hexagonal ZnTiO$_3$, F-on-O substitution / hybrid DFT (HSE06) (remark: further charges may be stable) / zero-phonon line energy E$_{ZPL}$ for capture of a hole by the defect with charge 0 3.94 eV / E$_{rel}$ (h⁺ capture at q = 0) 1.08 eV / average phonon energy for hole capture in charge state 0 72 meV / lower limit of the Huang-Rhys parameter for hole capture at q = 0 15.1 / ΔE$_b$ (classical, nonradiative hole capture, q = 0) 1.88 eV / vertical emission energy for radiative hole capture by the 0 state 2.85 eV
Mg$_4$TeSe$_2$S in P-4m2, N-on-S substitution / r²SCAN+rVV10 with HSE06 band edges (remark: further charges may be stable) / ZPL position for electron capture by a center of charge 0 2.25 eV / lattice relaxation energy for electron capture by the 0 charge state 0.66 eV / mean energy of the phonons coupled to electron capture by a center of charge 0 38 meV / lower bound on the Huang–Rhys factor S for electron capture in charge state 0 17.4 / classical electron capture barrier for charge state 0 0.96 eV / peak photon energy emitted if electron capture by the 0 charge state is radiative 1.59 eV
KHfS$_2$F in P2$_1$/m, vacant Hf site / r²SCAN with HSE06 band edges / zero-phonon line energy E$_{ZPL}$ for capture of a hole by the defect with charge -4 1.86 eV / E$_{rel}$ (h⁺ capture at q = -4) 0.41 eV / average phonon energy for hole capture in charge state -4 31 meV / lower limit of the Huang-Rhys parameter for hole capture at q = -4 13.2 / ΔE$_b$ (classical, nonradiative hole capture, q = -4) 1.30 eV / vertical emission energy for radiative hole capture by the -4 state 1.46 eV
Ba$_4$Sn$_3$O$_{10}$ in I4/mmm, K-on-Ba substitution, Wyckoff position 4e at (0, 0, 0.3) / r²SCAN with HSE06 band edges / ZPL position for electron capture by a center of charge 0 2.42 eV / lattice relaxation energy for electron capture by the 0 charge state 0.85 eV / mean energy of the phonons coupled to electron capture by a center of charge 0 47 meV / lower bound on the Huang–Rhys factor S for electron capture in charge state 0 18.1 / classical electron capture barrier for charge state 0 0.72 eV / peak photon energy emitted if electron capture by the 0 charge state is radiative 1.57 eV
chalcopyrite ZnSiAs2 in I-42d, interstitial Si / r²SCAN with HSE06 band edges / zero-phonon line energy E$_{ZPL}$ for capture of a hole by the defect with charge +1 0.91 eV / E$_{rel}$ (h⁺ capture at q = +1) 0.20 eV / average phonon energy for hole capture in charge state +1 26 meV / lower limit of the Huang-Rhys parameter for hole capture at q = +1 7.9 / ΔE$_b$ (classical, nonradiative hole capture, q = +1) 0.61 eV / vertical emission energy for radiative hole capture by the +1 state 0.71 eV
ordered Sr$_{0.75}$Ca$_{0.25}$O in Cmmm, vanadium-on-Ca substitution / r²SCAN with HSE06 band edges / zero-phonon line energy E$_{ZPL}$ for capture of a hole by the defect with charge +1 2.51 eV / E$_{rel}$ (h⁺ capture at q = +1) 1.24 eV / average phonon energy for hole capture in charge state +1 54 meV / lower limit of the Huang-Rhys parameter for hole capture at q = +1 22.9 / vertical emission energy for radiative hole capture by the +1 state 1.27 eV
Li$_8$N$_2$Te in I4$_1$md, vanadium-on-Li substitution, 8b site (0, 0.15, 0.18) / r²SCAN with HSE06 band edges / zero-phonon line energy E$_{ZPL}$ for capture of a hole by the defect with charge +1 2.05 eV / E$_{rel}$ (h⁺ capture at q = +1) 0.65 eV / average phonon energy for hole capture in charge state +1 67 meV / lower limit of the Huang-Rhys parameter for hole capture at q = +1 9.7 / ΔE$_b$ (classical, nonradiative hole capture, q = +1) 0.76 eV / vertical emission energy for radiative hole capture by the +1 state 1.40 eV
thortveitite-type Sc$_2$Si$_2$O$_7$, vacant Si site / r²SCAN with HSE06 band edges (remark: further charges may be stable) / zero-phonon line energy E$_{ZPL}$ for capture of a hole by the defect with charge -3 3.27 eV / E$_{rel}$ (h⁺ capture at q = -3) 2.28 eV / average phonon energy for hole capture in charge state -3 22 meV / lower limit of the Huang-Rhys parameter for hole capture at q = -3 104.6 / ΔE$_b$ (classical, nonradiative hole capture, q = -3) 0.11 eV / vertical emission energy for radiative hole capture by the -3 state 0.99 eV
wolframite-type GaTaO4 in P2/c, N on O's site, site 4g at 0.27 0.39 0.42 / hybrid DFT (HSE06) / ZPL position for electron capture by a center of charge 0 2.93 eV / lattice relaxation energy for electron capture by the 0 charge state 1.30 eV / mean energy of the phonons coupled to electron capture by a center of charge 0 60 meV / lower bound on the Huang–Rhys factor S for electron capture in charge state 0 21.7 / classical electron capture barrier for charge state 0 0.51 eV / peak photon energy emitted if electron capture by the 0 charge state is radiative 1.63 eV
KSrF$_3$ in Pmmn, vacant Sr site / r²SCAN with HSE06 band edges (remark: By its imaginary polar vibration the perfect crystal would distort at 0 K, and these numbers are for the undistorted form) / ZPL position for electron capture by a center of charge -1 6.59 eV / lattice relaxation energy for electron capture by the -1 charge state 3.65 eV / peak photon energy emitted if electron capture by the -1 charge state is radiative 2.94 eV / emission bandwidth at 300 K for electron capture by a center of charge -1 1.08 eV
anti-CdCl2-type Cs2O in R-3m, O vacancy / r²SCAN+rVV10 with HSE06 band edges (remark: further charges may be stable) / zero-phonon line energy E$_{ZPL}$ for capture of a hole by the defect with charge +1 1.20 eV / E$_{rel}$ (h⁺ capture at q = +1) 0.32 eV / average phonon energy for hole capture in charge state +1 28 meV / lower limit of the Huang-Rhys parameter for hole capture at q = +1 11.5 / ΔE$_b$ (classical, nonradiative hole capture, q = +1) 0.62 eV / vertical emission energy for radiative hole capture by the +1 state 0.89 eV
Ag2Cd3P10 in R3m, Cd vacancy / r²SCAN with HSE06 band edges (remark: further charges may be stable) / zero-phonon line energy E$_{ZPL}$ for capture of a hole by the defect with charge -2 0.84 eV / E$_{rel}$ (h⁺ capture at q = -2) 0.15 eV / average phonon energy for hole capture in charge state -2 19 meV / lower limit of the Huang-Rhys parameter for hole capture at q = -2 7.7 / ΔE$_b$ (classical, nonradiative hole capture, q = -2) 0.83 eV / vertical emission energy for radiative hole capture by the -2 state 0.70 eV
Ba$_2$Cu$_2$Cd$_2$S$_5$ in C2/m, vacant S site, 2a site at (0, 0, 0) / r²SCAN with HSE06 band edges (remark: further charges may be stable) / zero-phonon line energy E$_{ZPL}$ for capture of a hole by the defect with charge +1 1.19 eV / E$_{rel}$ (h⁺ capture at q = +1) 1.00 eV / average phonon energy for hole capture in charge state +1 10 meV / lower limit of the Huang-Rhys parameter for hole capture at q = +1 99.0 / ΔE$_b$ (classical, nonradiative hole capture, q = +1) 0.01 eV
MgHgZn2S4 in I-42m, Fe on Mg's site / r²SCAN with HSE06 band edges / ZPL position for electron capture by a center of charge +1 1.45 eV / lattice relaxation energy for electron capture by the +1 charge state 0.35 eV / mean energy of the phonons coupled to electron capture by a center of charge +1 25 meV / lower bound on the Huang–Rhys factor S for electron capture in charge state +1 14.0 / classical electron capture barrier for charge state +1 0.87 eV / peak photon energy emitted if electron capture by the +1 charge state is radiative 1.10 eV
Ba$_2$CaTeO$_6$ in Fm-3m, Sb-on-Te substitution / r²SCAN with HSE06 band edges / ZPL position for electron capture by a center of charge 0 4.14 eV / lattice relaxation energy for electron capture by the 0 charge state 1.29 eV / mean energy of the phonons coupled to electron capture by a center of charge 0 51 meV / lower bound on the Huang–Rhys factor S for electron capture in charge state 0 25.5 / classical electron capture barrier for charge state 0 1.57 eV / peak photon energy emitted if electron capture by the 0 charge state is radiative 2.85 eV
ordered Mg$_{0.75}$Hg$_{0.25}$Se in P-43m, vacant Mg site / r²SCAN+rVV10 with HSE06 band edges / ZPL position for electron capture by a center of charge +2 1.46 eV / lattice relaxation energy for electron capture by the +2 charge state 1.12 eV / mean energy of the phonons coupled to electron capture by a center of charge +2 18 meV / lower bound on the Huang–Rhys factor S for electron capture in charge state +2 61.5 / classical electron capture barrier for charge state +2 0.03 eV
4H-SiC, interstitial Ar / r²SCAN with HSE06 band edges / ZPL position for electron capture by a center of charge +2 1.72 eV / lattice relaxation energy for electron capture by the +2 charge state 0.43 eV / peak photon energy emitted if electron capture by the +2 charge state is radiative 1.29 eV / emission bandwidth at 300 K for electron capture by a center of charge +2 0.43 eV
ilmenite-type LiNbO$_3$, Mn-on-Li substitution / r²SCAN with HSE06 band edges (remark: further charges may be stable) / ZPL position for electron capture by a center of charge +2 2.84 eV / lattice relaxation energy for electron capture by the +2 charge state 1.06 eV / mean energy of the phonons coupled to electron capture by a center of charge +2 63 meV / lower bound on the Huang–Rhys factor S for electron capture in charge state +2 16.7 / classical electron capture barrier for charge state +2 0.75 eV / peak photon energy emitted if electron capture by the +2 charge state is radiative 1.78 eV
Sr$_3$WN$_4$ in Pmn2$_1$, Li-on-Sr substitution, 2a site at (0, 0.14, 0) / r²SCAN with HSE06 band edges (remark: further charges may be stable) / ZPL position for electron capture by a center of charge 0 2.55 eV / lattice relaxation energy for electron capture by the 0 charge state 0.37 eV / mean energy of the phonons coupled to electron capture by a center of charge 0 56 meV / lower bound on the Huang–Rhys factor S for electron capture in charge state 0 6.6 / classical electron capture barrier for charge state 0 3.23 eV / peak photon energy emitted if electron capture by the 0 charge state is radiative 2.18 eV
CaB$_2$C$_2$ in I4/mcm, vanadium-on-Ca substitution / r²SCAN with HSE06 band edges / ZPL position for electron capture by a center of charge +1 0.54 eV / lattice relaxation energy for electron capture by the +1 charge state 0.44 eV / mean energy of the phonons coupled to electron capture by a center of charge +1 40 meV / lower bound on the Huang–Rhys factor S for electron capture in charge state +1 11.0 / classical electron capture barrier for charge state +1 0.01 eV
CaSnO3 in R-3, Sn on Ca's site / r²SCAN with HSE06 band edges (remark: further charges may be stable) / zero-phonon line energy E$_{ZPL}$ for capture of a hole by the defect with charge 0 3.22 eV / E$_{rel}$ (h⁺ capture at q = 0) 0.96 eV / average phonon energy for hole capture in charge state 0 52 meV / lower limit of the Huang-Rhys parameter for hole capture at q = 0 18.3 / vertical emission energy for radiative hole capture by the 0 state 2.26 eV
ferroelectric orthorhombic ZrO$_2$, Pt-on-Zr substitution / r²SCAN with HSE06 band edges / zero-phonon line energy E$_{ZPL}$ for capture of a hole by the defect with charge -1 2.85 eV / E$_{rel}$ (h⁺ capture at q = -1) 1.39 eV / average phonon energy for hole capture in charge state -1 44 meV / lower limit of the Huang-Rhys parameter for hole capture at q = -1 31.5 / ΔE$_b$ (classical, nonradiative hole capture, q = -1) 0.38 eV / vertical emission energy for radiative hole capture by the -1 state 1.46 eV
6H-ZnS, antisite S on the Zn sublattice, 2a site at (0, 0, 0) / DD-RSH-CAM / zero-phonon line energy E$_{ZPL}$ for capture of a hole by the defect with charge -1 2.61 eV / E$_{rel}$ (h⁺ capture at q = -1) 1.22 eV / average phonon energy for hole capture in charge state -1 25 meV / lower limit of the Huang-Rhys parameter for hole capture at q = -1 49.9 / ΔE$_b$ (classical, nonradiative hole capture, q = -1) 0.39 eV / vertical emission energy for radiative hole capture by the -1 state 1.38 eV
BaZrO3 in R-3c, O vacancy / r²SCAN with HSE06 band edges (remark: further charges may be stable) / zero-phonon line energy E$_{ZPL}$ for capture of a hole by the defect with charge +1 3.30 eV / average phonon energy for hole capture in charge state +1 56 meV / vertical emission energy for radiative hole capture by the +1 state 2.42 eV
rock-salt BaSe in Fm-3m, vacant Se site / r²SCAN+rVV10 with HSE06 band edges (remark: further charges may be stable) / zero-phonon line energy E$_{ZPL}$ for capture of a hole by the defect with charge +1 1.44 eV / E$_{rel}$ (h⁺ capture at q = +1) 0.55 eV / average phonon energy for hole capture in charge state +1 14 meV / lower limit of the Huang-Rhys parameter for hole capture at q = +1 39.5 / ΔE$_b$ (classical, nonradiative hole capture, q = +1) 0.35 eV / vertical emission energy for radiative hole capture by the +1 state 0.89 eV
La$_3$ZnGaSe$_7$ in P6$_3$, Mg-on-La substitution / r²SCAN+rVV10 with HSE06 band edges (remark: further charges may be stable) / ZPL position for electron capture by a center of charge 0 2.01 eV / lattice relaxation energy for electron capture by the 0 charge state 0.32 eV / mean energy of the phonons coupled to electron capture by a center of charge 0 21 meV / lower bound on the Huang–Rhys factor S for electron capture in charge state 0 15.5 / classical electron capture barrier for charge state 0 2.18 eV / peak photon energy emitted if electron capture by the 0 charge state is radiative 1.68 eV
ZnPdF$_6$ in R-3, vacant Pd site / r²SCAN with HSE06 band edges (remark: further charges may be stable) / zero-phonon line energy E$_{ZPL}$ for capture of a hole by the defect with charge -1 1.94 eV / E$_{rel}$ (h⁺ capture at q = -1) 0.61 eV / average phonon energy for hole capture in charge state -1 11 meV / lower limit of the Huang-Rhys parameter for hole capture at q = -1 53.5 / ΔE$_b$ (classical, nonradiative hole capture, q = -1) 0.73 eV / vertical emission energy for radiative hole capture by the -1 state 1.33 eV
ordered Ba$_{0.25}$Sr$_{0.75}$O in Cmmm, Li-on-Sr substitution, crystallographic site 4f, (x, y, z) = (0.25, 0.25, 0.5) / r²SCAN with HSE06 band edges / ZPL position for electron capture by a center of charge 0 3.45 eV / lattice relaxation energy for electron capture by the 0 charge state 0.80 eV / mean energy of the phonons coupled to electron capture by a center of charge 0 37 meV / lower bound on the Huang–Rhys factor S for electron capture in charge state 0 21.4 / classical electron capture barrier for charge state 0 2.20 eV / peak photon energy emitted if electron capture by the 0 charge state is radiative 2.65 eV
CuC$_2$N$_3$ in Cmcm, vacant Cu site / r²SCAN+rVV10 with HSE06 band edges / ZPL position for electron capture by a center of charge 0 2.01 eV / lattice relaxation energy for electron capture by the 0 charge state 0.28 eV / mean energy of the phonons coupled to electron capture by a center of charge 0 108 meV / classical electron capture barrier for charge state 0 2.73 eV / peak photon energy emitted if electron capture by the 0 charge state is radiative 1.74 eV / emission bandwidth at 300 K for electron capture by a center of charge 0 0.41 eV
Cu$_2$Al$_2$SeS$_3$ in C2, vacant Se site / r²SCAN with HSE06 band edges / zero-phonon line energy E$_{ZPL}$ for capture of a hole by the defect with charge -1 1.99 eV / E$_{rel}$ (h⁺ capture at q = -1) 0.26 eV / average phonon energy for hole capture in charge state -1 31 meV / lower limit of the Huang-Rhys parameter for hole capture at q = -1 8.2 / ΔE$_b$ (classical, nonradiative hole capture, q = -1) 2.92 eV / vertical emission energy for radiative hole capture by the -1 state 1.73 eV
Mg2P2Se6 in R-3, I on Se's site / r²SCAN+rVV10 with HSE06 band edges / zero-phonon line energy E$_{ZPL}$ for capture of a hole by the defect with charge 0 1.55 eV / E$_{rel}$ (h⁺ capture at q = 0) 0.58 eV / average phonon energy for hole capture in charge state 0 18 meV / lower limit of the Huang-Rhys parameter for hole capture at q = 0 32.2 / ΔE$_b$ (classical, nonradiative hole capture, q = 0) 0.41 eV / vertical emission energy for radiative hole capture by the 0 state 0.98 eV
YScO$_3$ in Pnma, antisite Sc on the Y sublattice / r²SCAN with HSE06 band edges (remark: further charges may be stable) / zero-phonon line energy E$_{ZPL}$ for capture of a hole by the defect with charge -1 5.43 eV / E$_{rel}$ (h⁺ capture at q = -1) 1.06 eV / average phonon energy for hole capture in charge state -1 57 meV / ΔE$_b$ (classical, nonradiative hole capture, q = -1) 4.52 eV / vertical emission energy for radiative hole capture by the -1 state 4.37 eV / photoluminescence linewidth at 300 K for recombination of a valence-band hole with the defect in charge state -1 0.65 eV